Calculated properties

A neutral Hg vacancy in HgP2 (space group P63/mmc) (Hg-rich) was studied in r2SCAN+rVV10, where its formation energy before geometry optimization equals 0.47 eV and its total magnetic moment change ΔM equals 0.0 μ_B.
A neutral oxygen monovacancy (V_O) in Bi3IrO7 (space group P-1) (2i, frac. coords. 0.47 0.36 0.17, μ_O at the O-rich limit) was studied in r2SCAN, where its formation energy before geometry optimization equals 2.93 eV and its total magnetic moment change ΔM equals 0.1 μ_B.
Within r2SCAN, a neutral nickel monovacancy (v_Ni) in Cr3Si-type V3Ni (in the nickel-rich limit) is found to have a formation energy before geometry optimization of 3.57 eV and a total magnetic moment change ΔM of 0.0 μ_B.
Within r2SCAN, a neutral nickel monovacancy (V_Ni) in CaNi4Sn2 (space group I4/mcm) (in the nickel-rich limit) is found to have a formation energy before geometry optimization of 0.63 eV and a total magnetic moment change ΔM of 0.0 μ_B.